DFT-PBEsol predicts that Al4 Co1 Mn1 Ni2 (space group P4/mmm, no. 123) has a unit-cell volume (Z = 1) of 93.28 Å³ and a volume per atom of 11.66 Å³. DFT-HSE06 gives YSc4GaN6 (space group Pmmm) a cell volume V of 138.9 Å³, a number of formula units Z of 1 and a volume per atom of 11.58 Å³.